formula  symmetry  theory  result
CuP4S3I  P-1  DFT-HSE06  calculated lowest direct bandgap 2.89 eV
rhombohedral KNbO₃  #160  DFT-r2SCAN  calculated band gap 2.74 eV
La₃Pt₃Bi₄  #220  DFT-r2SCAN  calculated band gap 0.00 eV
La₄PdO₇  #12  DFT-r2SCAN  magnetic moment per atom 0.00 μ_B/atom